At the DFT (PBE) level, YAu8In (P4/m) shows an average volume per atom of 19.2 A^3/atom. At the DFT (PBEsol) level, Ti2B2C (P63/mmc) shows a net magnetic moment μ of 0.00 μB per atom. According to DFT (PBE), Co2Ge (Pnma) has an average volume per atom of 11.6 A^3/atom. According to DFT (PBE), GdZnSi (P63/mmc) has a largest atom-resolved magnetic moment of 7.08 Bohr magnetons, a volume magnetization μ_0M of 1.41 T, an abs(P(E_F)) of 45 % and a min(E_non-FM) − E_FM of 5 meV per magnetic atom.